With the study of adsorption in the RPA (on RPBE's orbitals and structures), we obtain for LaPd₆Cu₆(011) (Immm) a RPA site-preference energy of CO (top minus best other site) of -0.03 eV.